formula; symmetry; functional; spin-orbit-corrected cohesive energy E_coh [eV atom⁻¹]
monoclinic CaTa2O3(PO4)2; C2/c; r²SCAN; 6.40